DFT results

We ran r²SCAN on orthorhombic ordered Ba0.2Ca0.8 (Immm, no. 71) and found that its resistivity times mean free path along worst axis is 60.1 ×10⁻¹⁶ Ω m² and its spin polarisation of current is 31 %.